When Ba₂PCl (R-3m) is calculated with r2SCAN+rVV10, the volume of the conventional unit cell (hexagonal axes) is 417.5 Å³ and the number of atoms in the cell is 12. We ran r2SCAN+rVV10 on NdBiTe (P4/nmm) and found that its volume of the conventional unit cell (Z = 2) is 187.4 Å³ and its volume per atom is 31.24 Å³. We ran rVV10 on H3OI (R3m) (remark: doubtful: it relaxed to a cell whose proportions differ from the given one's by over 8%) and found that its volume of the conventional unit cell (hexagonal axes) is 241.5 Å³, its number of formula units Z is 3 and its volume per atom is 16.10 Å³. When La₂AgAu₄Si₃ (P-4m2) is calculated with r²SCAN, the volume of the conventional unit cell (Z = 1) is 203.6 Å³ and the volume per atom is 20.36 Å³. When BaMgAs₂O₇ (P-1) is calculated with r²SCAN, the volume of the conventional unit cell is 295.7 Å³ and the number of formula units Z is 2. We ran r²SCAN on CsScTe₃ (P2₁/c) and found that its volume of the conventional unit cell (Z = 4) is 795.6 Å³. When ZrRuIrGa (Pmmm) is calculated with HSEsol, the volume of the conventional unit cell is 60.08 Å³ and the number of formula units Z is 1. We ran GFN1-xTB (tight binding) on GaB₇P₈ (Pmm2) and found that its volume of the conventional unit cell is 282.3 Å³, its number of atoms in the cell is 16 and its volume per atom is 17.64 Å³. When Os₄ZnAl₆Si (P1) is calculated with r²SCAN, the volume of the conventional unit cell (12 atoms) is 163.6 Å³. We ran r²SCAN on tetragonal KN₃ and found that its volume of the conventional unit cell is 260.6 Å³ and its number of formula units Z is 4. When USeS (P4/nmm) is calculated with r²SCAN, the volume of the conventional unit cell is 136.9 Å³ and the number of formula units Z is 2. When AgHg₂BSe₄ (I-4) is calculated with r2SCANh, the volume of the conventional unit cell is 383.6 Å³, the number of atoms in the cell is 16 and the volume per atom is 23.98 Å³. We ran PBE on orthorhombic ZnSb (Pbca) and found that its volume of the conventional unit cell is 403.4 Å³ and its number of formula units Z is 8. We ran PET-OMat-S (machine-learned potential) on Mg₂InBi₅ (I4/mmm) (remark: doubtful: it relaxed to a cell whose proportions differ from the given one's by over 8%) and found that its volume of the conventional unit cell (Z = 2) is 470.2 Å³. When TiNbP2 (P-3m1) is calculated with MACE-MPA-0 (machine-learned potential), the volume of the conventional unit cell is 61.85 Å³ and the number of atoms in the cell is 4. We ran rigid-ion Morse (force field) on Rh2O3(II)-type Al₂O₃ and found that its volume of the conventional unit cell (20 atoms) is 163.7 Å³ and its volume per atom is 8.186 Å³. When Y₂MoO₆ (P2/c) is calculated with r²SCAN, the volume of the conventional unit cell is 445.7 Å³ and the number of atoms in the cell is 36. When ZnAlSbTe (P3m1) is calculated with HSE06+D3, the volume of the conventional unit cell (Z = 3) is 334.7 Å³. When CuAu-ordered GaAlAs₂ (P-4m2) is calculated with GFN1-xTB (tight binding), the volume of the conventional unit cell is 91.25 Å³, the number of formula units Z is 1 and the volume per atom is 22.81 Å³. When W₃MoSe₄Te₄ (Cm) is calculated with MACE-MPA-0+D3(BJ) (machine-learned potential), the volume of the conventional unit cell (24 atoms) is 547.0 Å³ and the volume per atom is 22.79 Å³. We ran PET-OMat-S (machine-learned potential) on BeMg₃S₂Te₂ (R3m) and found that its volume of the conventional unit cell (hexagonal axes, Z = 3) is 616.2 Å³. When TlHP₂O₆ (P-1) is calculated with r²SCAN, the volume of the conventional unit cell is 301.6 Å³, the number of atoms in the cell is 20 and the volume per atom is 15.08 Å³. When α-Ti (P6₃/mmc) is calculated with PBEsol, the volume of the conventional unit cell is 33.36 Å³ and the number of atoms in the cell is 2. We ran HSE06 on HgZn3SeTeS2 (Pmm2) and found that its volume of the conventional unit cell (8 atoms) is 193.3 Å³ and its volume per atom is 24.16 Å³. When beta-PtTi is calculated with PBE, the volume of the conventional unit cell is 32.13 Å³, the number of formula units Z is 1 and the volume per atom is 16.07 Å³. When AuGaSe₂ (I-42d) is calculated with HSE06, the volume of the conventional unit cell is 393.4 Å³ and the number of formula units Z is 4. When FeSbSe (P2₁/c) is calculated with HSE06, the volume of the conventional unit cell is 211.1 Å³ and the number of formula units Z is 4. When CaY₂O₄ (Fd-3m) is calculated with MS0, the volume of the conventional unit cell (56 atoms) is 892.1 Å³. When Rh₃GaAs₂ (P2₁/m) is calculated with r2SCAN+rVV10, the volume of the conventional unit cell is 367.4 Å³ and the number of atoms in the cell is 24. When Cs4CoO2F3 (P4/nmm) is calculated with r²SCAN, the volume of the conventional unit cell (20 atoms) is 451.8 Å³. We ran r²SCAN on RbNiNp₂S₄ (Cmcm) and found that its volume of the conventional unit cell (Z = 4) is 766.7 Å³ and its volume per atom is 23.96 Å³. We ran r²SCAN on Ca₂HoSbO₆ (Pc) and found that its volume of the conventional unit cell is 258.8 Å³ and its number of atoms in the cell is 20.